Simulation summary

Q: What does MS-B86bl give for double perovskite Cs₂AgAsCl₆?
A: The conventional cell volume is 1219 Å³ and the number of atoms in the cell is 40.

Task: estimate the r²SCAN result for Be₅As₂Se₂ (P-4m2).
Answer: conventional cell volume (9 atoms) 142.4 Å³

Q: What does r²SCAN give for KBaPt₃Au (R3m)?
A: The conventional cell volume (hexagonal axes) is 379.1 Å³, the number of atoms in the cell is 18 and the volume per atom is 21.06 Å³.

Task: estimate the r²SCAN result for Cu₂Sb (P4/nmm).
Answer: conventional cell volume 96.84 Å³ and number of atoms in the cell 6

Task: estimate the r2SCAN+rVV10 result for K₂ZrF₆ (C2/c).
Answer: conventional cell volume 505.1 Å³ and number of atoms in the cell 36

Q: What does SevenNet-l3i5 (machine-learned potential) give for Ru₉Pt (P-6m2)?
A: The conventional cell volume (10 atoms) is 141.5 Å³.

Task: estimate the GGA-PBE result for B2 IrAl.
Answer: conventional cell volume 27.43 Å³ and number of atoms in the cell 2

Q: What does r2SCAN+rVV10 give for NaCaMgAlSi₄O₁₂ (C2)?
A: The conventional cell volume (40 atoms) is 415.6 Å³.

Q: What does DFT-LDA give for B2Sb3N4P (I-4m2)?
A: The conventional cell volume (Z = 2) is 262.1 Å³ and the volume per atom is 13.11 Å³.

Task: estimate the SevenNet-0+D3(BJ) (machine-learned potential) result for Nb₂O₅ (P2/m).
Answer: conventional cell volume (7 atoms) 99.85 Å³

Task: estimate the r²SCAN result for YHf₂C₃ (P-3m1).
Answer: conventional cell volume 81.49 Å³, number of formula units Z 1 and volume per atom 13.58 Å³

Q: What does r2SCAN+rVV10 give for Bi₂Cd₂Mn₃In₂Ga₂Te₈ (Pmm2)?
A: The conventional cell volume (19 atoms) is 638.0 Å³.

Task: estimate the r²SCAN result for Hg₂Zn₅STe₆ (R3m).
Answer: conventional cell volume (hexagonal axes, Z = 3) 1223 Å³

Q: What does GGA-PBEsol give for Nb₅Mo₄Al (P4/mmm)?
A: The conventional cell volume is 163.6 Å³ and the number of atoms in the cell is 10.

Q: What does PET-OMat-S (machine-learned potential) give for SnSi₇C₈ (Cm)?
A: The conventional cell volume is 357.1 Å³ and the number of formula units Z is 2.

Task: estimate the r²SCAN result for Cd₃SnSeTe₃ (R3m).
Answer: conventional cell volume (hexagonal axes) 857.1 Å³, number of formula units Z 3 and volume per atom 35.71 Å³

Q: What does DFT-LDA give for SrPb2F6 (Immm)?
A: The conventional cell volume is 291.0 Å³ and the number of atoms in the cell is 18.

Q: What does PBE+D3(BJ) give for YCI (C2/m)?
A: The conventional cell volume (Z = 4) is 286.0 Å³ and the volume per atom is 23.83 Å³.

Task: estimate the GGA-PBE result for CaGa₂As₂ (R-3m).
Answer: conventional cell volume (hexagonal axes) 356.0 Å³ and number of atoms in the cell 15

Q: What does r2SCANh give for In₂Sn₃S₇ (P2₁/m)?
A: The conventional cell volume is 554.2 Å³, the number of atoms in the cell is 24 and the volume per atom is 23.09 Å³.

Q: What does r2SCAN+U give for Ni₂GaO₄ (Fd-3m)?
A: The conventional cell volume (56 atoms) is 556.1 Å³.

Q: What does GGA-PBEsol give for Rb₄MgP₂ (R-3m)?
A: The conventional cell volume (hexagonal axes, Z = 3) is 833.8 Å³ and the volume per atom is 39.71 Å³.

Task: estimate the OFR2 result for CrGa₂ (P6/mmm).
Answer: conventional cell volume 44.52 Å³, number of atoms in the cell 3 and volume per atom 14.84 Å³

Q: What does r²SCAN give for HfCrPt6 (P4/mmm)?
A: The conventional cell volume (Z = 1) is 124.0 Å³.

Q: What does r²SCAN give for CaHgO₂ (R-3m)?
A: The conventional cell volume (hexagonal axes) is 206.8 Å³ and the number of atoms in the cell is 12.

Q: What does optB88-vdW give for LaPd₂Ga (R-3m)?
A: The conventional cell volume (hexagonal axes) is 254.3 Å³ and the number of atoms in the cell is 12.

Task: estimate the r²SCAN result for Hf₃Co₇Ni₂ (R-3m).
Answer: conventional cell volume (hexagonal axes) 470.2 Å³ and number of atoms in the cell 36

Task: estimate the r2SCAN+rVV10 result for Ni₂AgAl₄ (R-3m).
Answer: conventional cell volume (hexagonal axes) 332.1 Å³ and number of atoms in the cell 21

Q: What does PET-OMat-S (machine-learned potential) give for Sc4FeCo (P4/mmm)?
A: The conventional cell volume is 113.4 Å³ and the number of atoms in the cell is 6.

Task: estimate the GGA-PBEsol result for WFeRu₆ (P4/mmm) (remark: not the ground state).
Answer: conventional cell volume 107.0 Å³, number of formula units Z 1 and volume per atom 13.38 Å³

Task: estimate the AM05 result for rock-salt ScN (Fm-3m).
Answer: conventional cell volume 89.44 Å³ and number of formula units Z 4

Q: What does r2SCAN+D3(BJ) give for CsRbNa₂S₂ (P4mm)?
A: The conventional cell volume is 170.1 Å³ and the number of formula units Z is 1.